DFT results

W2Re3S6Se4 (Cm); rev-vdW-DF2; unit cell volume 566.8 Å³; number of formula units Z 2